Calculated properties

According to r2SCAN+U, Na₂FeAtO₆ (P2₁/c, No. 14) has a shortest Fe–O bond length of 1.99 angstrom, a shortest At–O bond length of 2.00 angstrom and a shortest Na–O bond length of 2.32 angstrom.
According to HSE06, C₁₀H₂₄Mn₂O₁₄ (P1̄, No. 2) has a computed Eg^dir of 5.20 eV.
At the r2SCAN level, SrMgGe₂O₆ (C2/c, No. 15) shows a density-of-states mass of conduction electrons of 0.40 m_e, an effective conduction band density of states (300 K) of 6.3e+18 cm⁻³, an energy separation between the two lowest conduction bands of 1.91 eV, a mh* of 6.2 m_e, a hole DOS effective mass of 13 m_e and a hole effective density of states (Nv) at room temperature of 1.2e+21 cm⁻³.
According to vdW-DF3-opt2, the neutral point defect V(S) in Cu₃NbS₃Se (R3m, No. 160) (32-atom supercell, referenced to the pure elements) (remark: doubtful: it includes the strain energy of another functional's geometry) has a formation energy E_f of 4.06 eV.
According to r2SCAN, SrBi₂InO₆ (R3, No. 146) has an In quadrupolar coupling constant CQ (absolute value) of 73.3 MHz and a highest-frequency In NQR line of 12.2 MHz.
According to HSE06, Hᵢ diffusion in ordered zinc-blende Si₀.₅Ge₀.₅ (-1 charge state) has a three-dimensional diffusion barrier of 0.89 eV.
According to r2SCAN, BaZnF₆ (R3̄m, No. 166) has a 5p-projected electron count per Ba site in the occupied bands of 6.0, a band center ε_5p − E_VBM of occupied Ba states of -8.42 eV, a 3d-projected electron count per Zn site in the occupied bands of 9.5, a band center ε_3d − E_VBM of occupied Zn states of -5.73 eV, a 2p-projected electron count per F site in the occupied bands of 5.6 and a band center ε_2p − E_VBM of occupied F states of -1.55 eV.
At the r2SCAN level, Ga₈As₇N (F4̄3m, No. 216) shows a mean linear thermal expansivity at 100 K of 3.3 ppm/°C, a mean linear thermal expansivity at 200 K of 6.3 ppm/°C, a mean linear thermal expansivity at room temperature of 7.2 ppm/°C, a mean linear thermal expansivity at 400 K of 7.6 ppm/°C, a mean linear thermal expansivity at 500 K of 7.8 ppm/°C and a mean linear thermal expansivity at 700 K of 8.0 ppm/°C.
According to r2SCAN, BaPd₃P₂ (C2/m, No. 12) has a Ba 5d projected DOS at the Fermi level (states/eV per Ba atom) of 0.36, a Pd 4d projected DOS at the Fermi level (states/eV per Pd atom) of 0.33 and a P 3p projected DOS at the Fermi level (states/eV per P atom) of 0.44.
According to r2SCAN shifted to the HSE06 gap, Ba₂CePuO₆ (P2₁/c, No. 14) has a photon energy at which the direct absorption coefficient reaches 1 μm⁻¹ of 3.27 eV, a computed E_onset − Eg of 0.27 eV, a photon energy at which the direct absorption coefficient reaches 10 μm⁻¹ of 3.48 eV, a direct absorption coefficient at 589 nm of 0.00 per μm and a photovoltaic efficiency limit of a 0.5 μm film from direct optical transitions of 2.4 %.
According to r2SCAN shifted to the HSE06 gap, Na3GaB4O9 (P21/m) has an index of refraction at 33° to the a-axis for a wavelength of 589 nm of 1.55, an index of refraction for b-polarized light (589 nm) of 1.57 and a 589 nm refractive index for polarization 24° off the c-axis of 1.60.
At the r2SCAN level, Y₂ScPt₉ (P4/mmm, No. 123) shows a DOS at EF of 0.74 per eV per atom.